Computed values

Compound & Space group & Theory & Unit cell volume (hexagonal axes) [Å³] & Number of atoms in the cell \\
\hline
KScTe₂ & R3̄m & LAK & 404.6 & 12 \\